DFT results

| crystal | symmetry | case | theory | remark | result |
|---|---|---|---|---|---|
| NiSe4 | P21/c | - | r2SCAN meta-GGA | - | magnetic Curie temperature 111 K; mean-field critical temperature 163 K; TCW 163 K; magnon bandwidth 337 meV |
| Sc8P3NS4 | R-3m | - | r2SCAN meta-GGA | - | R at λ = 450 nm 29 %; R at λ = 550 nm 25 %; R at λ = 633 nm 19 %; R at λ = 650 nm 17 % |
| V₃Te₂ | No. 139 | - | r2SCAN+rVV10 | - | ΔEf -0.3 eV/atom |
| Bi₂Sr₂O₄Se | No. 139 | - | HSE06 hybrid DFT | - | calculated bandgap 0.0 eV |
| BiAsN | No. 12 | - | r2SCAN shifted to the HSE06 gap with spin–orbit coupling | The value of refractive_index_at_long_wavelengths lies beyond what a crystal can have, so it's doubtful; The value of electronic_permittivity lies beyond what a crystal can have, so it's doubtful | optical dielectric constant 140; optical anisotropy Δn in the long-wavelength limit 11.441; birefringence at 589 nm 2.041; direct-transition absorption onset at α = 1 × 10⁴ cm⁻¹ 0.40 eV; calculated E_onset − Eg 0.15 eV |
| 4H-SiC | - | fluorine–fluorine defect pair (F_C–Fᵢ) | HSE06 hybrid DFT | - | (2+/1+) defect level above the top of the valence band 2.28 eV; (2+/1+) defect level below the bottom of the conduction band 0.86 eV; (1+/0) defect level above the top of the valence band 2.71 eV; donor ionization energy (1+/0) 0.43 eV |
| Cr2NiPt9 | P4/mmm | - | r2SCAN meta-GGA | - | Cr spin moment magnitude (with SOC) 3.19 μ_B; Ni spin moment magnitude (with SOC) 1.00 μ_B |
| AgNi₄Zr | No. 216 | - | r2SCAN meta-GGA | - | DOS at the Fermi level 0.61 per eV per atom |
| AlZn₄Ag₆ | No. 63 | - | r2SCAN meta-GGA | - | Vzz(Al) 3.11 ×10²¹ V/m²; η of the EFG at Al 0.19; magnitude of the Al quadrupole coupling constant 11.0 MHz; highest zero-field quadrupole resonance frequency of the Al nuclei 3.28 MHz |
| RhNiF₄ | No. 2 | - | r2SCAN+U | - | splitting between the top valence band and the next same-spin band 0.00 eV |
| Ga₂TeSe | No. 6 | - | PET-OMAD-S+D3(BJ) (machine-learned potential) | - | G_VRH 20.56 GPa; E_VRH 51.61 GPa; highest phonon frequency at q = 0 for the cell used in the calculation 295.4 cm^-1; energy relative to the composition-weighted average of GaSe and GaTe in their R3m forms 14.23 meV/atom; ν (Hill average) 0.255 |
| FeBi₃Sr₂O₁₂ | No. 162 | - | r2SCAN meta-GGA | - | energy by which FM order is favored over the best competing order -2 meV per magnetic atom |